{"compound": "Ag3 F8 Mn1", "space_group": "R3̄, No. 148", "method": "r2SCAN+U", "vibrational entropy (50 K) [J/(mol K)]": 56, "vibrational entropy (100 K) [J/(mol K)]": 138, "vibrational entropy (200 K) [J/(mol K)]": 271, "vibrational entropy (298 K) [J/(mol K)]": 370, "vibrational entropy (600 K) [J/(mol K)]": 564, "vibrational entropy (1000 K) [J/(mol K)]": 713}